Computed values

| Formula | Space group | Theory | Result |
|---|---|---|---|
| yttrium niobate | Cmmm, No. 65 | LDA | orientationally averaged effective hole mass (harmonic average) 2.156 m0 |
| RuRhGaSn | F4̄3m, No. 216 | r²SCAN | CIELAB lightness L* 79; CIELAB red-green coordinate a* -11; b* 12; C*ab 17 |